Q: What does HSE06 hybrid DFT give for V2Al [I4/mmm]?
A: The conventional cell volume is 83.34 Å³ and the number of atoms in the cell is 6.

Task: estimate the MACE-MPA-0 (machine-learned potential) result for HfNiAuAl [P-3m1].
Answer: unit cell volume 131.3 Å³ and number of formula units Z 2